Simulation summary

AgTi2 [I4/mmm, #139] by AM05 -> cell volume V (6 atoms) 99.36 Å³, volume per atom 16.56 Å³
CaNbF6 [Fm-3m] by DFT (r2SCAN) -> volume of the conventional unit cell (32 atoms) 607.7 Å³
Pt2BaB2C [I4/mmm, #139] by MS-PBEl -> unit-cell volume 169.2 Å³, number of formula units Z 2
chalcopyrite beryllium silicon nitride by DFT (r2SCAN) -> unit cell volume 133.1 Å³, number of atoms in the cell 16
CrBeY3S7 [P63, #173] by DFT (r2SCAN) -> conventional cell volume (Z = 2) 479.8 Å³
NaTh3 [Pm-3m] by DFT (r2SCAN) -> cell volume (4 atoms) 127.5 Å³
AlCd2AgSe4 [I-42m, #121] by DFT (r2SCAN) -> cell volume (Z = 2) 427.0 Å³
BaCu2Si2N [I4/mmm] by vdW-DF3-opt2 -> conventional cell volume (12 atoms) 198.2 Å³
ZnBe2SSe2 [Cmc21, #36] by DFT (r2SCAN) -> cell volume 429.2 Å³, number of atoms in the cell 24
In2BiYO6 [P21/m, #11] by r2SCAN+rVV10 -> cell volume (Z = 4) 528.0 Å³
Tl5Ti4Sc [P4/mmm, #123] by DFT (PBEsol) -> unit cell volume (Z = 1) 196.5 Å³
diiridium trisulfide [R-3c, #167] by r2SCAN+rVV10 -> unit-cell volume (hexagonal axes) 487.2 Å³, number of atoms in the cell 30